| Compound | Method | Remark | Cahill-Pohl minimum thermal conductivity at 300 K [W/(m K)] | Cahill-Pohl minimum thermal conductivity at high temperature [W/(m K)] | Longitudinal speed of sound [km/s] | Transverse speed of sound [km/s] |
|---|---|---|---|---|---|---|
| a-Zr0.39La0.22Si0.2Y0.19Ox | r²SCAN+rVV10 | a learned potential made the glass | 0.95 | 1.1 | 5.35 | 2.81 |
| amorphous Ta65Sc35 oxide | r²SCAN+rVV10 | a learned potential made the glass | 0.89 | 0.98 | 4.68 | 2.52 |
| a-Zr0.6Mg0.4Ox | r²SCAN+rVV10 | a learned potential made the glass | 1.2 | 1.4 | 6.36 | 3.32 |
| a-Ag–Sb–Se (15 at.% Ag, 35 at.% Sb and 50 at.% Se) | r²SCAN+rVV10 | a learned potential made the glass; its conductivities tend to be high | 0.30 | 0.30 | 2.47 | 1.26 |
| a-Ag–Ge–As–Se (21 at.% Ag, 9 at.% Ge, 23 at.% As and 47 at.% Se) | r²SCAN+rVV10 | a learned potential made the glass; its conductivities tend to be high | 0.36 | 0.36 | 2.76 | 1.41 |
| a-Si-Al-O-N (cation ratio Si:Al = 76:24, N/(N+O) = 0.16) | r²SCAN+rVV10 | a learned potential made the glass | 1.2 | 1.5 | 6.89 | 4.00 |
| a-Si0.65Y0.27Al0.08Ox | r²SCAN+rVV10 | a learned potential made the glass | 1.0 | 1.2 | 5.64 | 3.14 |
| amorphous Al62La29Si9 oxide | r²SCAN+rVV10 | a learned potential made the glass | 1.0 | 1.2 | 5.78 | 3.05 |
| amorphous Al54Mg24Si17B5 oxide | r²SCAN+rVV10 | a learned potential made the glass | 1.3 | 1.7 | 7.40 | 4.09 |
| a-AlZrOx (Al:Zr = 76:24) | r²SCAN+rVV10 | a learned potential made the glass | 1.3 | 1.7 | 7.22 | 3.89 |
| amorphous indium gallium zinc oxide (In0.56Ga0.24Zn0.2O1.4) | r²SCAN+rVV10 | a learned potential made the glass | 0.90 | 1.0 | 4.95 | 2.49 |
| a-Ge–Te–Se (35 at.% Ge, 46 at.% Te and 19 at.% Se) | r²SCAN+rVV10 | a learned potential made the glass; its conductivities tend to be high | 0.27 | 0.27 | 2.34 | 1.28 |